Simulation summary

hexagonal ReB2 (P63/mmc), at 8 GPa by r2SCAN -> bulk resistivity at room temperature 5.5 μΩ cm
HfMoC (P3m1) by r2SCAN (remark: doubtful) -> bulk resistivity at room temperature 133.8 μΩ cm
delta-Al3Ni2 (P-3m1), +1% uniaxial strain along [0001] by PBEsol -> bulk resistivity at room temperature 5.2 μΩ cm
CeB2 (P6/mmm, No. 191) by PBEsol -> bulk resistivity at room temperature 30.2 μΩ cm
CoCuAl2 (Cmme, No. 67) by PBEsol -> bulk resistivity at room temperature 17.2 μΩ cm
WMoGe4 (P4/mmm, No. 123) by PBEsol (remark: doubtful) -> bulk resistivity at room temperature 36.6 μΩ cm
L12 scandium trialuminide (Pm-3m, No. 221), at a pressure of 10 GPa by PBEsol -> bulk resistivity at room temperature 4.6 μΩ cm
Li2MgAl (F-43m) by PBEsol -> bulk resistivity at room temperature 7.9 μΩ cm
Ti2AlC MAX phase (P6_3/mmc, No. 194) by r2SCAN -> bulk resistivity at room temperature 11.1 μΩ cm [measured: resistivity = 36 μΩ cm (211 MAX phase, 300 K)]
AlB2-type scandium diboride by r2SCAN -> bulk resistivity at room temperature 8.7 μΩ cm [measured: resistivity = 55 μΩ cm (293 K, approximate, read from a figure)]
TiN (titanium(III) nitride), [001] axis strained uniaxially by +1.2% by r2SCAN -> bulk resistivity at room temperature 17.9 μΩ cm [measured: unstrained TiN (face-centred cubic, Fm-3m): resistivity = 25 μΩ cm (298 K)]
L12 LaPd3, -2.4% equibiaxial strain in (001) by PBEsol -> bulk resistivity at room temperature 7.0 μΩ cm
bcc elemental tantalum, at a pressure of 1.5 GPa by r2SCAN -> bulk resistivity at room temperature 13.8 μΩ cm [measured: Ta (Im-3m) at ambient pressure: resistivity = 12.45 μΩ cm (293 K)]
rock-salt scandium monobismuthide by PBEsol -> bulk resistivity at room temperature 17.9 μΩ cm
ZrSnTe (P4/nmm, No. 129) by PBEsol -> bulk resistivity at room temperature 30.6 μΩ cm
L12 NbIr3 by r2SCAN -> bulk resistivity at room temperature 7.8 μΩ cm